Computed values

When Nb3V4Sn2 (space group P-3m1) is calculated with DFT (r2SCAN), the interband part of Im ε(ω) at a photon energy of 3 eV is 24 and the interband part of Im ε(ω) at a photon energy of 5 eV is 11.

We ran DFT (r2SCAN) on BiTiNbO6 (space group P1) and found that its compression modulus is 118 GPa.

We ran DFT (r2SCAN) on Sc4CuAu2Zn (space group R-3m) and found that its Sc 3d orbital occupancy per atom is 2.0, its centre of gravity of the occupied Sc 3d states with respect to the Fermi energy is -2.13 eV, its Cu 3d orbital occupancy per atom is 9.7, its centre of gravity of the occupied Cu 3d states with respect to the Fermi energy is -3.18 eV, its Au 5d orbital occupancy per atom is 9.5 and its centre of gravity of the occupied Au 5d states with respect to the Fermi energy is -5.37 eV.

When a nanosheet of HfSn2Se6 (space group R-3) (number of layers: 1) is calculated with HSE06+D3, the cleaving energy is 0.21 J/m2.